DFT-r2SCAN gives WO2 [Pnma] a volume of the unit cell of 130.9 Å³ and a number of atoms in the cell of 12. DFT-r2SCAN predicts that BaGaN2Ti5 [Cmcm] has a unit cell volume of 2722 Å³ and a number of formula units Z of 16.